[r2SCAN+rVV10] C7H3OClF2 (space group P-1, no. 2): nearest-neighbour bond length d(C–H) = 1.08 Å, nearest-neighbour bond length d(C–O) = 1.19 Å, nearest-neighbour bond length d(C–F) = 1.33 Å, C–C nearest-neighbor distance = 1.38 Å, nearest-neighbour bond length d(C–Cl) = 1.80 Å
[r2SCAN] Pd3PtGa (space group Pnma): nearest-neighbour bond length d(Pd–Ga) = 2.55 Å, nearest-neighbour bond length d(Pt–Ga) = 2.57 Å
[r2SCAN] barium copper phosphide BaCu6P4 (space group I4/mmm, no. 139): nearest-neighbour bond length d(Cu–P) = 2.30 Å, nearest-neighbour bond length d(Ba–P) = 3.34 Å
[r2SCAN] Nd-Co-Al compound Nd2Co2Al (space group Immm, no. 71): Co–Co nearest-neighbor distance = 2.41 Å, nearest-neighbour bond length d(Co–Al) = 2.55 Å, nearest-neighbour bond length d(Nd–Co) = 3.04 Å
[r2SCAN] Ce-Cu-In compound CeCuIn (space group P-62m, no. 189): nearest-neighbour bond length d(Cu–In) = 2.81 Å, nearest-neighbour bond length d(Ce–Cu) = 3.09 Å
[r2SCAN+U] scandium vanadium oxide Sc2V2O7 (space group P-1, no. 2): nearest-neighbour bond length d(V–O) = 1.74 Å, nearest-neighbour bond length d(Sc–O) = 2.04 Å
[r2SCAN+rVV10] CuGa2(SeO3)4 (space group P2_1/c, no. 14): nearest-neighbour bond length d(Se–O) = 1.68 Å, nearest-neighbour bond length d(Ga–O) = 1.90 Å, nearest-neighbour bond length d(Cu–O) = 1.91 Å
[r2SCAN] barium strontium copper oxide BaSrCuO3 (space group C2/m, no. 12): nearest-neighbour bond length d(Cu–O) = 1.93 Å, nearest-neighbour bond length d(Sr–O) = 2.53 Å, nearest-neighbour bond length d(Ba–O) = 2.63 Å
[r2SCAN] Sr11Ge4N6 (space group P4/nbm, no. 125): nearest-neighbour bond length d(Ge–N) = 1.84 Å, nearest-neighbour bond length d(Sr–N) = 2.43 Å, nearest-neighbour bond length d(Sr–Ge) = 3.20 Å
[r2SCAN] La-Ni-Cu compound LaNiCu (space group C2/m, no. 12): nearest-neighbour bond length d(Ni–Cu) = 2.47 Å, nearest-neighbour bond length d(La–Ni) = 2.87 Å
[r2SCAN+rVV10] Ba8IrZn2 (space group C2/m): Zn–Zn nearest-neighbor distance = 2.74 Å, nearest-neighbour bond length d(Ba–Ir) = 2.99 Å, nearest-neighbour bond length d(Ba–Zn) = 3.36 Å
[r2SCAN+rVV10] In-Sn-Bi compound In7SnBi2 (space group P-1, no. 2): In–In nearest-neighbor distance = 2.99 Å, nearest-neighbour bond length d(In–Bi) = 3.14 Å, nearest-neighbour bond length d(Sn–Bi) = 3.17 Å
[r2SCAN+rVV10] CeYAs2 (space group R-3m): nearest-neighbour bond length d(Y–As) = 2.93 Å, nearest-neighbour bond length d(Ce–As) = 2.99 Å
[r2SCAN+rVV10] C12H16CoN6O2S2 (space group P-1, no. 2): nearest-neighbour bond length d(O–H) = 0.98 Å, nearest-neighbour bond length d(C–H) = 1.08 Å, nearest-neighbour bond length d(C–N) = 1.17 Å, nearest-neighbour bond length d(C–S) = 1.63 Å, nearest-neighbour bond length d(Co–N) = 2.04 Å
[r2SCAN] barium vanadium trisulfide (space group Pnma, no. 62): nearest-neighbour bond length d(V–S) = 2.14 Å, nearest-neighbour bond length d(Ba–S) = 3.24 Å
[r2SCAN] LiLaOS (space group P4/nmm): nearest-neighbour bond length d(La–O) = 2.36 Å, nearest-neighbour bond length d(Li–S) = 2.45 Å
[r2SCAN+rVV10] LiAgIn2Te4 (space group I-42m): nearest-neighbour bond length d(Li–Te) = 2.71 Å, nearest-neighbour bond length d(Ag–Te) = 2.77 Å, nearest-neighbour bond length d(In–Te) = 2.81 Å
[r2SCAN+rVV10] zirconium tin selenide ZrSnSe4 (space group Imm2, no. 44): Se–Se nearest-neighbor distance = 2.36 Å, nearest-neighbour bond length d(Sn–Se) = 2.70 Å, nearest-neighbour bond length d(Zr–Se) = 2.72 Å
[r2SCAN] CuAsO4 (space group I-4, no. 82): nearest-neighbour bond length d(As–O) = 1.70 Å, nearest-neighbour bond length d(Cu–O) = 1.83 Å
[r2SCAN+U+rVV10] rubidium neptunium vanadium chloride RbNpVCl6 (space group P-31c, no. 163): nearest-neighbour bond length d(V–Cl) = 2.51 Å, nearest-neighbour bond length d(Np–Cl) = 2.74 Å, nearest-neighbour bond length d(Rb–Cl) = 3.23 Å
[r2SCAN] Cr4ZnGeC2 (space group P-6m2, no. 187): nearest-neighbour bond length d(Cr–C) = 2.01 Å, nearest-neighbour bond length d(Cr–Ge) = 2.65 Å, nearest-neighbour bond length d(Cr–Zn) = 2.75 Å
[r2SCAN] Ba-Mg-Ag-Sn compound Ba2Mg4AgSn3 (space group P-4m2, no. 115): nearest-neighbour bond length d(Mg–Ag) = 2.84 Å, nearest-neighbour bond length d(Mg–Sn) = 2.84 Å, nearest-neighbour bond length d(Ba–Sn) = 3.74 Å
[r2SCAN+rVV10] CeI2Br6 (space group C2/c): nearest-neighbour bond length d(Ce–Br) = 2.65 Å, nearest-neighbour bond length d(I–Br) = 2.70 Å
[r2SCAN] SrNiZn2Ga (space group Imm2): nearest-neighbour bond length d(Ni–Ga) = 2.43 Å, Zn–Zn nearest-neighbor distance = 2.46 Å, nearest-neighbour bond length d(Sr–Ni) = 3.30 Å
[r2SCAN] ordered BeSn0.5Si0.5As2 (space group I-4, no. 82): nearest-neighbour bond length d(Be–As) = 2.26 Å, nearest-neighbour bond length d(Si–As) = 2.38 Å, nearest-neighbour bond length d(Sn–As) = 2.59 Å
[r2SCAN] Sr-Ag-In-Al compound SrAg2InAl (space group Imm2, no. 44): nearest-neighbour bond length d(Ag–Al) = 2.55 Å, nearest-neighbour bond length d(In–Al) = 2.74 Å, nearest-neighbour bond length d(Sr–Ag) = 3.48 Å
[r2SCAN+rVV10] polonium (space group R-3m, no. 166): Po–Po nearest-neighbor distance = 3.32 Å
[r2SCAN] Ba2SnGe3 (space group Fmmm): Ge–Ge nearest-neighbor distance = 2.52 Å, nearest-neighbour bond length d(Sn–Ge) = 2.74 Å, nearest-neighbour bond length d(Ba–Ge) = 3.49 Å, nearest-neighbour bond length d(Ba–Sn) = 3.61 Å
[r2SCAN+rVV10] mercury(II) selenide (space group P6_3/m, no. 176): nearest-neighbour bond length d(Hg–Se) = 2.55 Å
[r2SCAN] magnesium cadmium tungsten oxide MgCd2WO6 (space group P2_1/c, no. 14): nearest-neighbour bond length d(W–O) = 1.92 Å, nearest-neighbour bond length d(Mg–O) = 2.07 Å, nearest-neighbour bond length d(Cd–O) = 2.25 Å
[r2SCAN+rVV10] iron niobium telluride FeNb3Te6 (space group P6_322, no. 182): nearest-neighbour bond length d(Fe–Te) = 2.72 Å, nearest-neighbour bond length d(Nb–Te) = 2.79 Å
[r2SCAN] barium zinc fluoride BaZnF6 (space group R-3m, no. 166): nearest-neighbour bond length d(Zn–F) = 1.87 Å, nearest-neighbour bond length d(Ba–F) = 2.80 Å